First-principles data

When AuPa3 (Cccm) is calculated with r2SCAN, the total spin moment is 0.00 μB per formula unit. We ran PBE on BiMnCs (P4/nmm) and found that its net magnetic moment is 0.00 μB/formula unit.